DFT results

1. zinc-blende ZnSe [F-43m], +2.4% biaxial strain in the (001) plane, other dimensions held: HSE06@PBE calculated direct gap Eg,dir 2.082 eV; vs observed: unstrained ZnSe (F-43m): band gap 2.6 eV (300 K)
2. antiperovskite Ti3AlC, biaxially strained by -0.75% in the (001) plane: LDA calculated bandgap 0.00 eV